First-principles data

Within DFT (PBEsol), CoCu3 [P6_3/mmc, hexagonal] is found to have a volume of the conventional unit cell of 89.11 Å³ and a number of atoms in the cell of 8.
Within r2SCAN meta-GGA, AlSi2B4O5N4(OH) [P-1, triclinic] is found to have a unit cell volume of 363.2 Å³ and a number of atoms in the cell of 36.
PbLaAgS2Se [Cmcm, orthorhombic] was studied in MACE-MPA-0 (machine-learned potential), where its conventional cell volume (Z = 4) equals 642.1 Å³.
Within DFT (PBEsol), AuAg4Sn [Pm, monoclinic] is found to have a unit-cell volume (Z = 1) of 106.8 Å³.
RbSrNpBr6 [P-31c, trigonal] was studied in r²SCAN+rVV10, where its cell volume V (Z = 2) equals 719.3 Å³ and its volume per atom equals 39.96 Å³.
Within DFT-LDA, CsKNaAlH6 [F-43m, cubic] is found to have a unit cell volume of 524.0 Å³ and a number of formula units Z of 4.
Ag2O3 [Fdd2] was studied in HSE06 hybrid DFT, where its unit cell volume (40 atoms) equals 507.6 Å³ and its volume per atom equals 12.69 Å³.
TaTi2C2Si [P-6m2, hexagonal] was studied in r2SCAN meta-GGA, where its cell volume V (12 atoms) equals 147.3 Å³ and its volume per atom equals 12.28 Å³.
Li3BS3 [Pnma] was studied in r2SCAN meta-GGA, where its unit-cell volume equals 505.4 Å³ and its number of atoms in the cell equals 28.
MgSbF5 [P2_1/c, monoclinic] was studied in r2SCAN meta-GGA, where its volume of the conventional unit cell equals 383.6 Å³ and its number of formula units Z equals 4.
Within r²SCAN+D3(BJ)-ATM, Cu2ZnGeSeSTe2 [Cm, monoclinic] is found to have a unit cell volume (Z = 2) of 371.1 Å³.
Within PET-OMat-S+D3(BJ) (machine-learned potential), K5AuCl4 [C2/m] is found to have a volume of the unit cell (20 atoms) of 637.2 Å³ and a volume per atom of 31.86 Å³.
FrCs3Br4Cl4 [Amm2] was studied in HSE06 hybrid DFT, where its unit cell volume equals 1075 Å³ and its number of formula units Z equals 2.
ordered Hf0.5Ti1.5Zr2N [Fmmm, orthorhombic] was studied in PET-MAD-S 1.6 (machine-learned potential), where its volume of the conventional unit cell equals 674.4 Å³, its number of atoms in the cell equals 40 and its volume per atom equals 16.86 Å³.
Within DFT (PBEsol), IrPtSi2 [P2_1/m, monoclinic] is found to have a conventional cell volume (8 atoms) of 116.1 Å³.
Within DFT (PBE), HfZr3CN3 [Amm2] is found to have a unit cell volume of 196.3 Å³ and a number of formula units Z of 2.